First-principles data

Compound; Space group; Theory; Remark; Result
tetragonal UNiBi2; P4/nmm; BEEF-vdW; not the ground state; "unit-cell volume (8 atoms) 198.4 Å³; volume per atom 24.80 Å³"
orthorhombic Sr2AuSi; Amm2; MACE-MPA-0 (machine-learned potential); -; "cell volume V 236.9 Å³; number of formula units Z 2; volume per atom 29.61 Å³"
monoclinic Lu3GaSiGe3O14; C2/m; DFT (PBEsol); -; conventional cell volume (Z = 2) 450.1 Å³
monoclinic Sn4CdHgSe2Te4; C2; PET-OMat-S (machine-learned potential); -; "unit-cell volume 719.2 Å³; number of formula units Z 2; volume per atom 29.97 Å³"
tetragonal Zr5Te4; I4/m; r2SCAN+rVV10; -; "volume of the unit cell 451.1 Å³; number of formula units Z 2"
Al3NSb2; P3m1; DFT (PBEsol); -; "volume of the unit cell 268.7 Å³; number of atoms in the cell 12"
orthorhombic ZrZnSb2; Amm2; r2SCAN meta-GGA; -; "volume of the conventional unit cell 180.0 Å³; number of atoms in the cell 8"
triclinic CdZnPt2F12; P-1; PET-MAD-S 1.6 (machine-learned potential); -; "volume of the conventional unit cell 206.5 Å³; number of formula units Z 1"
Ag2Ga2TeS3; C2; HSE06 hybrid DFT; -; "unit cell volume 381.1 Å³; number of atoms in the cell 16; volume per atom 23.82 Å³"
monoclinic LiAg3Mn2O6; C2/m; r2SCAN+U; -; "volume of the unit cell 273.1 Å³; number of atoms in the cell 24"
tetragonal LaYMgGa; P4mm; PET-OMat-S (machine-learned potential); -; "cell volume (4 atoms) 108.1 Å³; volume per atom 27.02 Å³"
hexagonal CO2; P6222; PET-OMat-S (machine-learned potential); -; "unit cell volume (Z = 3) 74.48 Å³; volume per atom 8.276 Å³"
V2O5; C2; r2SCAN meta-GGA; -; volume of the unit cell (28 atoms) 288.7 Å³
WRe2AlSi; I4mm; r2SCAN meta-GGA; -; "unit cell volume (10 atoms) 141.6 Å³; volume per atom 14.16 Å³"
orthorhombic Ba2Ca(O2)3; Immm; r2SCAN+rVV10; -; "unit cell volume 266.0 Å³; number of atoms in the cell 18"
hexagonal Ni2As; P-62m; MACE-MPA-0 (machine-learned potential); -; unit cell volume (9 atoms) 113.7 Å³